Calculated properties

When monoclinic C12H18O4 (Cc, monoclinic) is calculated with r2SCAN+rVV10 shifted to the HSE06 gap, the n (λ = 589 nm, E at 56° to a) is 1.59, the n (E ∥ b, λ = 589 nm) is 1.70 and the refractive index at 589 nm at 30° to the c axis is 1.71.
We ran TASK on rhombohedral Ca4N2HI (R-3m, rhombohedral) (remark: doubtful) and found that its directionally averaged hole effective mass (harmonic mean) is 1.148 m0.
When tetragonal Mo5P4 (molybdenum phosphide) (I4/m, tetragonal) is calculated with DFT-r2SCAN, the number of electrons in occupied 4d states per Mo atom is 5.4, the centre of gravity of the occupied Mo 4d states with respect to the Fermi energy is -3.25 eV, the number of electrons in occupied 3p states per P atom is 3.4 and the centre of gravity of the occupied P 3p states with respect to the Fermi energy is -4.42 eV.
We ran DFT-r2SCAN on monoclinic Fe-Ir compound Fe3Ir2 (C2/m, monoclinic) and found that its Drude plasma frequency is 3.21 eV, its RMS Fermi velocity is 2.95 ×10⁵ m/s, its bulk resistivity × electron mean free path is 15.2 ×10⁻¹⁶ Ω m², its minimum plasma frequency is 2.77 eV, its maximum plasma frequency is 3.43 eV and its electrical resistivity times electron mean free path (ρ·λ) for transport along the best axis is 13.0 ×10⁻¹⁶ Ω m².